First-principles data

With r2SCAN+rVV10, we obtain for YInTeSe [R3m] an elastic constant (C11) of 59.5 GPa, an elastic constant (C12) of 20.4 GPa, an elastic constant (C13) of 20.2 GPa, an elastic constant (C33) of 49.8 GPa, an elastic constant (C44) of 14.6 GPa and an elastic constant (C14) of -1.8 GPa.
With r2SCAN+U, we obtain for scheelite CeNbO₄ (remark: elastically unstable) an elastic constant (C16) of -42.9 GPa.
With r2SCAN+U, we obtain for Ca₂TaWO₆ [P2₁/c] an elastic constant (C11) of 265 GPa, an elastic constant (C12) of 164 GPa, an elastic constant (C13) of 91.9 GPa, an elastic constant (C22) of 303 GPa, an elastic constant (C23) of 93.1 GPa and an elastic constant (C33) of 333 GPa.
With r2SCAN+rVV10 and r2SCAN, we obtain for Ag₂Ga₂Te₃S [C2] an elastic constant (C44) of 21.2 GPa, an elastic constant (C55) of 14.7 GPa, an elastic constant (C66) of 27.7 GPa, an elastic constant (C15) of -9.4 GPa, an elastic constant (C25) of 1.4 GPa and an elastic constant (C35) of 2.0 GPa.